First-principles data

According to r²SCAN+rVV10, yttrium(III) telluride (C2/m) (at 300 K) has a cubic forces at classical thermal displacements percent of harmonic of 19, a four phonon percent of heat carrying phonons scattering of 5 and a tunnelling percent of conductivity of 4.

According to r2SCAN meta-GGA, YCu₃(OH)₆Cl₃ (P-3m1) (at 300 K) has a cubic forces at classical thermal displacements percent of harmonic of 18 and a four phonon percent of heat carrying phonons scattering of 19.

According to r2SCAN meta-GGA, AlVMoO₇ (Pnma) (at 600 K) has a cubic forces at classical thermal displacements percent of harmonic of 19, a four phonon percent of heat carrying phonons scattering of 33 and a tunnelling percent of conductivity of 47.

According to r2SCAN meta-GGA, CaScIrO₆ (P-31c) (at 300 K) has a cubic forces at classical thermal displacements percent of harmonic of 17, a four phonon percent of heat carrying phonons scattering of 5 and a tunnelling percent of conductivity of 6.

At the r2SCAN meta-GGA level, orthorhombic perovskite lanthanum indate (at 600 K) shows a cubic forces at classical thermal displacements percent of harmonic of 24, a four phonon percent of heat carrying phonons scattering of 20 and a tunnelling percent of conductivity of 29.

At the r2SCAN meta-GGA level, Dy₃NiAlS₇ (P6₃) (at 600 K) shows a cubic forces at classical thermal displacements percent of harmonic of 25, a four phonon percent of heat carrying phonons scattering of 10 and a tunnelling percent of conductivity of 26.

At the r2SCAN meta-GGA level, Mn3Pt (P-4m2) (at 600 K) shows a cubic forces at classical thermal displacements percent of harmonic of 23, a four phonon percent of heat carrying phonons scattering of 11 and a tunnelling percent of conductivity of 7.

At the r2SCAN meta-GGA level, AuAsO₃ (C2/m) (at 600 K) shows a cubic forces at classical thermal displacements percent of harmonic of 18, a four phonon percent of heat carrying phonons scattering of 15 and a tunnelling percent of conductivity of 4.

At the r2SCAN meta-GGA level, La₅Y₃O₁₂ (I2₁2₁2₁) (at 300 K) shows a cubic forces at classical thermal displacements percent of harmonic of 15, a four phonon percent of heat carrying phonons scattering of 2 and a tunnelling percent of conductivity of 10.

According to r2SCAN meta-GGA, CsIn₃ (I-4m2) (at 300 K) has a cubic forces at classical thermal displacements percent of harmonic of 23, a four phonon percent of heat carrying phonons scattering of 12 and a tunnelling percent of conductivity of 19.

According to r2SCAN meta-GGA, InGaTeO₆ (P-31c) (at 300 K) has a cubic forces at classical thermal displacements percent of harmonic of 13, a four phonon percent of heat carrying phonons scattering of 3 and a tunnelling percent of conductivity of 3.

At the r2SCAN meta-GGA level, CsNdO2 (P63/mmc) (at 300 K) shows a cubic forces at classical thermal displacements percent of harmonic of 19, a four phonon percent of heat carrying phonons scattering of 11 and a tunnelling percent of conductivity of 3.

At the r2SCAN meta-GGA level, Ba₃TiSn₂O₉ (P-3m1) (at 600 K) shows a cubic forces at classical thermal displacements percent of harmonic of 21, a four phonon percent of heat carrying phonons scattering of 11 and a tunnelling percent of conductivity of 21.

At the r2SCAN meta-GGA level, In₃O₃N (R-3m) (at 300 K) shows a cubic forces at classical thermal displacements percent of harmonic of 18, a four phonon percent of heat carrying phonons scattering of 6 and a tunnelling percent of conductivity of 2.

At the r2SCAN meta-GGA level, CdSb₂O₆ (P-31m) (at 300 K) shows a cubic forces at classical thermal displacements percent of harmonic of 13, a four phonon percent of heat carrying phonons scattering of 8 and a tunnelling percent of conductivity of 2.

At the r2SCAN meta-GGA level, MgNbOsAl (F-43m) (at 600 K) shows a cubic forces at classical thermal displacements percent of harmonic of 15, a four phonon percent of heat carrying phonons scattering of 6 and a tunnelling percent of conductivity of 3.

According to r2SCAN meta-GGA, RbTlO2 (R-3m) (at 300 K) has a cubic forces at classical thermal displacements percent of harmonic of 24, a four phonon percent of heat carrying phonons scattering of 9 and a tunnelling percent of conductivity of 6.

At the r²SCAN+rVV10 level, AgCuSb₂Se₄ (C2) (at 300 K) shows a cubic forces at classical thermal displacements percent of harmonic of 26, a four phonon percent of heat carrying phonons scattering of 14 and a tunnelling percent of conductivity of 30.

According to r2SCAN meta-GGA, Ag₆CrSiO₈ (I4₁/amd) (at 300 K) has a cubic forces at classical thermal displacements percent of harmonic of 17 and a tunnelling percent of conductivity of 37.

According to r²SCAN+U, nickel tungstate (C2/m) (at 600 K) has a cubic forces at classical thermal displacements percent of harmonic of 19, a four phonon percent of heat carrying phonons scattering of 11 and a tunnelling percent of conductivity of 18.

At the r2SCAN meta-GGA level, LuYO2(O2) (Cm) (at 300 K) shows a cubic forces at classical thermal displacements percent of harmonic of 17, a four phonon percent of heat carrying phonons scattering of 3 and a tunnelling percent of conductivity of 1.

At the r2SCAN meta-GGA level, NiAlCr₄S₈ (F-43m) (at 300 K) shows a cubic forces at classical thermal displacements percent of harmonic of 17, a four phonon percent of heat carrying phonons scattering of 6 and a tunnelling percent of conductivity of 1.

At the r²SCAN+U level, CrSiF6 (P-1) (at 600 K) shows a cubic forces at classical thermal displacements percent of harmonic of 21, a four phonon percent of heat carrying phonons scattering of 36 and a tunnelling percent of conductivity of 23.

At the r²SCAN+U level, MgMn₂V₂O₈ (Amm2) (at 300 K) shows a cubic forces at classical thermal displacements percent of harmonic of 15, a four phonon percent of heat carrying phonons scattering of 10 and a tunnelling percent of conductivity of 13.